{"formula": "VOs", "sg": "No. 221", "xc": "DFT-LDA", "58.4 nm reflectivity calculated with time-dependent DFT [%]": 28.2, "30.4 nm reflectivity calculated with time-dependent DFT [%]": 0.63, "attenuation length at a wavelength of 58.4 nm from time-dependent DFT [nm]": 4.9, "attenuation length at a wavelength of 30.4 nm from time-dependent DFT [nm]": 16.4}